{"compound": "rocksalt GdN", "method": "r2SCAN+rVV10", "cohesive energy [eV per atom]": 6.41}